{"compound": "film of orthorhombic TiSi(210) on cubic SrS(100)", "method": "r²SCAN+rVV10", "shortest distance across [Å]": 2.63, "interface dipole [eV]": 1.71}
{"compound": "film of hexagonal ZrTe(11-20) on orthorhombic SrIn2O4(100)", "method": "r²SCAN+rVV10", "shortest distance across [Å]": 1.93, "interface dipole [eV]": -0.05}